Computed values

Ba2SrRuO6 (I4/m, tetragonal) by DFT (PBEsol) (remark: not the ground state) => unit cell volume 303.1 Å³, number of formula units Z 2
TiW (Cmm2, orthorhombic) by DFT (PBEsol) => volume of the unit cell 190.6 Å³, number of formula units Z 6